Calculated properties

1. NbZr3N4 in P-6m2: PET-OMAD-S (machine-learned potential) average volume per atom 11 Å3/atom
2. rock-salt CaO, +3.6% biaxial strain in the (001) plane: DFT (PBEsol) lowest zone-centre optic mode frequency (negative when imaginary) 186.5 cm-1
3. tetragonal CrSClO4 in I-4m2: a learned potential, harmonic, on a structure that the potential relaxed and DFT didn't minimum optical mode frequency at Γ from a machine-learning force field (MLFF, imaginary modes negative) 42 cm-1, highest zone-centre mode wavenumber from an ML force field neglecting LO/TO splitting 1127 cm-1, phonon ω_min over cell-doubling q (ML potential, < 0 if imaginary) 41 cm-1, upper limit of the phonon spectrum predicted by an ML potential 1230 cm-1
4. orthorhombic Cu4Mn7O16 in C2221: r2SCAN meta-GGA formation energy -1.7 eV atom⁻¹
5. GeSi5P4 in Imm2: DD-r²SCANH with spin-orbit coupling smallest vertical gap relative to the band gap Eg, both from DD-r2SCANH 0.00 eV
6. hexagonal HfPdGa in P-62c: DFT (PBE) shear elastic modulus 65 GPa, Young's modulus of elasticity 169 GPa
7. orthorhombic Mn3Fe2O2F8 in Pbcn: r²SCAN+U magnetic moment 0.0 μB/atom
8. hexagonal Y3NiPd2Tl3 in P-62m: r2SCAN meta-GGA magnetic moment 0.0 μB/atom
9. trigonal Hf2CS2 in P-3m1: r2SCAN meta-GGA magnetic moment 0.0 μB/atom
10. cubic NbC: DFT (PBEsol) square-wire resistivity ρ (w = 8 nm, T = 300 K) 22.7 μΩ·cm
11. monoclinic K2BaPo2 in C2/m: r2SCAN meta-GGA mass density 4.23 g/cm³, energy above the convex hull of competing phases 57 meV per atom, cohesive energy (E_coh) 2.97 eV atom⁻¹
12. tetragonal TiSiC2 in P-4m2: DFT-LDA Voigt–Reuss–Hill shear modulus 62.12 GPa, Young's modulus E in the Hill approximation 169.0 GPa, single-crystal elastic constant C11 381.0 GPa, single-crystal elastic constant C12 71.92 GPa, single-crystal elastic constant C13 146.2 GPa
13. rock-salt CaSe in Fm-3m, at 2 GPa: PET-OMAD-S (machine-learned potential) average volume per atom 24 Å3/atom
14. monoclinic BaCuP7 in P21: r2SCAN meta-GGA magnetic moment 0.0 μB/atom
15. orthorhombic GeSi11 in Pmm2: optB88-vdW lowest zone-centre optic mode frequency (negative when imaginary) 94.56 cm-1
16. monoclinic Cs2Cr2Se3 in P21/m: DFT (PBE) calculated band gap 1.0 eV